Computed values

copper molybdate-III (CuMoO4) in P-1 | r²SCAN | isochoric heat capacity (50 K): 15.6 J/(mol K) | isochoric heat capacity (100 K): 45.0 J/(mol K) | isochoric heat capacity (200 K): 87.6 J/(mol K) | isochoric heat capacity (298 K): 111.0 J/(mol K) | isochoric heat capacity (600 K): 136.8 J/(mol K) | isochoric heat capacity (1000 K): 144.6 J/(mol K)